First-principles data

Q: What does PET-OMat-S (machine-learned potential) give for hexagonal Ni₂ScSi (P6₃/mmc, no. 194)?
A: The single-crystal elastic constant C44 is 58.70 GPa, the Poisson's ratio from the Hill-averaged bulk and shear moduli is 0.295, the polycrystalline P-wave velocity is 6.281 km s⁻¹, the S-wave velocity of the polycrystalline material is 3.387 km s⁻¹ and the elastic Debye temperature θD is 469.0 K.

Q: What does DFT-PBEsol give for trigonal SnPb₂SSe₂ (P3̄m1, no. 164)?
A: The single-crystal elastic constant C44 is 49.77 GPa, the Poisson's ratio from the Hill-averaged bulk and shear moduli is 0.263, the polycrystalline P-wave velocity is 3.624 km s⁻¹, the S-wave velocity of the polycrystalline material is 2.056 km s⁻¹ and the elastic Debye temperature θD is 227.5 K.

Task: estimate the EAM (force field) result for Ta5W4Pd (P4/mmm).
Answer: single-crystal elastic constant C44 111.5 GPa, Poisson's ratio from the Hill-averaged bulk and shear moduli 0.324, polycrystalline P-wave velocity 4.487 km s⁻¹, S-wave velocity of the polycrystalline material 2.291 km s⁻¹ and elastic Debye temperature θD 297.4 K

Q: What does PET-MAD-S 1.6 (machine-learned potential) give for rhombohedral AlGa₆P₆Sb (R3m, no. 160)?
A: The single-crystal elastic constant C44 is 40.38 GPa, the Poisson's ratio from the Hill-averaged bulk and shear moduli is 0.246, the estimated Vickers hardness (empirical correlation) is 6.748 GPa, the polycrystalline P-wave velocity is 5.637 km s⁻¹, the S-wave velocity of the polycrystalline material is 3.270 km s⁻¹ and the elastic Debye temperature θD is 389.3 K.

Task: estimate the Stillinger-Weber (force field) result for trigonal ZnCd₂SeTe₂ (P3m1, no. 156).
Answer: single-crystal elastic constant C44 22.37 GPa, Poisson's ratio from the Hill-averaged bulk and shear moduli 0.294, polycrystalline P-wave velocity 3.783 km s⁻¹, S-wave velocity of the polycrystalline material 2.043 km s⁻¹ and elastic Debye temperature θD 218.5 K

Task: estimate the PET-MAD-S 1.6 (machine-learned potential) result for In2PbI6 (R3).
Answer: single-crystal elastic constant C44 6.00 GPa, Poisson's ratio from the Hill-averaged bulk and shear moduli 0.319, polycrystalline P-wave velocity 1.750 km s⁻¹, S-wave velocity of the polycrystalline material 0.902 km s⁻¹ and elastic Debye temperature θD 86.17 K

Q: What does PET-MAD-S 1.6 (machine-learned potential) give for hexagonal ZnAuLa₂SiGe (P6̄m2, no. 187) (superlattice with a 1 + 1 repeat)?
A: The single-crystal elastic constant C44 is 39.97 GPa, the highest zone-center phonon frequency of the computed cell is 280.6 cm⁻¹, the Poisson's ratio from the Hill-averaged bulk and shear moduli is 0.263, the polycrystalline P-wave velocity is 4.039 km s⁻¹, the S-wave velocity of the polycrystalline material is 2.292 km s⁻¹ and the elastic Debye temperature θD is 265.9 K.

Task: estimate the PET-OMat-S (machine-learned potential) result for tetragonal TaCuNa₂S₄ (I4̄2m, no. 121).
Answer: single-crystal elastic constant C44 1.58 GPa and Poisson's ratio from the Hill-averaged bulk and shear moduli 0.425

Task: estimate the MACE-MPA-0 (machine-learned potential) result for LiAlPb2O6 (P-31m).
Answer: single-crystal elastic constant C44 50.61 GPa, Poisson's ratio from the Hill-averaged bulk and shear moduli 0.301, polycrystalline P-wave velocity 5.301 km s⁻¹, S-wave velocity of the polycrystalline material 2.831 km s⁻¹ and elastic Debye temperature θD 412.8 K

Q: What does SevenNet-l3i5 (machine-learned potential) give for rhombohedral Co₃CrSc₂ (R3̄m, no. 166)?
A: The single-crystal elastic constant C44 is 28.41 GPa, the Poisson's ratio from the Hill-averaged bulk and shear moduli is 0.379, the polycrystalline P-wave velocity is 5.345 km s⁻¹, the S-wave velocity of the polycrystalline material is 2.363 km s⁻¹ and the elastic Debye temperature θD is 332.3 K.

Q: What does PET-MAD-S 1.6 (machine-learned potential) give for tetragonal ZnPdSr₂N (P4/mmm, no. 123)?
A: The single-crystal elastic constant C44 is 33.89 GPa, the Poisson's ratio from the Hill-averaged bulk and shear moduli is 0.257, the polycrystalline P-wave velocity is 4.452 km s⁻¹, the S-wave velocity of the polycrystalline material is 2.547 km s⁻¹ and the elastic Debye temperature θD is 302.8 K.

Task: estimate the DFT-PBEsol result for cubic CuPdZrMg (F4̄3m, no. 216).
Answer: single-crystal elastic constant C44 53.05 GPa, Poisson's ratio from the Hill-averaged bulk and shear moduli 0.350, polycrystalline P-wave velocity 4.955 km s⁻¹, S-wave velocity of the polycrystalline material 2.382 km s⁻¹ and elastic Debye temperature θD 313.7 K